Calculated properties

| formula | space group | method | remark | result |
|---|---|---|---|---|
| BaSrRu2O6 | P4/mmm, #123 | LAK | - | total spin moment per formula unit 4.17 μB |
| Cs2AgNiF6 | Cmcm | r2SCAN+U | - | magnetic moment per formula unit 0.00 μB |
| iridium trioxide | P4_2/mnm, #136 | r2SCAN+rVV10 | - | net magnetic moment 0.00 μB per formula unit |
| high-pressure clinoenstatite (magnesium metasilicate) | - | r2SCAN+U | - | total spin moment 0.00 μB per formula unit |
| YPtGa | Pnma, #62 | r2SCAN meta-GGA | - | net magnetic moment 0.00 μB/formula unit |
| Hf4B2N3 | P-3m1, #164 | r2SCAN meta-GGA | - | magnetic moment 0.00 μB per formula unit |
| B19 TiAu | Pmma | r2SCAN meta-GGA | other calculations of this phase find no net moment | total spin moment 1.13 μB/formula unit |
| Ti3Mo | Pm-3n, #223 | r2SCAN meta-GGA | - | magnetic moment 1.91 μB/formula unit |
| LiMo2O4 | P-1, #2 | r2SCAN+rVV10 | - | magnetic moment 0.00 μB/formula unit |
| CuPdO2 | Pmmm, #47 | r2SCAN meta-GGA | - | magnetic moment 0.00 μB per formula unit |
| Co3SnGe2 | P6/mmm, #191 | r2SCAN meta-GGA | - | magnetic moment 0.00 μB/formula unit |
| dihafnium sulfide | P6_3/mmc, #194 | r2SCAN+rVV10 | - | magnetic moment per formula unit 0.00 μB |
| Ca2Ti3O8 | R-3m, #166 | r2SCAN+rVV10 | - | M_tot 0.00 μB per formula unit |
| Li2GaAlSi2 | P-4m2 | r2SCAN meta-GGA | - | magnetic moment per formula unit 0.00 μB |
| K4ZnBeO4 | I222, #23 | r2SCAN meta-GGA | - | magnetic moment per formula unit 0.00 μB |
| Pt3B | P6_3/mcm, #193 | r2SCAN meta-GGA | - | net magnetic moment 0.00 μB/formula unit |
| MgMnS2 | R-3m, #166 | r2SCAN meta-GGA | - | net moment 0.00 μB/formula unit |
| MnCo3Fe6Ni6 | I4mm, #107 | HSE06 hybrid DFT | another spin order may be lower | net moment 32.29 μB/formula unit |
| Mg3BeSe4 | P-43m | HSE06 hybrid DFT | - | total spin moment 0.00 μB/formula unit |
| lanthanum tungsten nitride | Pna2_1, #33 | r2SCAN meta-GGA | - | total magnetic moment 0.00 μB/formula unit |
| Rh2Pt4Cu3 | C2/m, #12 | r2SCAN meta-GGA | - | magnetic moment per formula unit 0.00 μB |
| MnFePt2 | P4/mmm, #123 | DFT (PBEsol) | not the ground state | M_tot 7.58 μB per formula unit |
| NaLa2IrO6 | P21/c | r2SCAN meta-GGA | - | total magnetic moment 0.00 μB per formula unit |
| La2Bi4O9 | C2 | r2SCAN+rVV10 | - | magnetic moment 0.00 μB per formula unit |